DFT results

Within PET-OMat-S (machine-learned potential), Au1 In1 Li1 Sn1 [F-43m, cubic] is found to have a volume of the unit cell (16 atoms) of 337.3 Å³. Within r2SCAN meta-GGA, Mn1 Mo1 Ni2 [I4/mmm, tetragonal] is found to have a unit cell volume of 98.00 Å³ and a number of formula units Z of 2.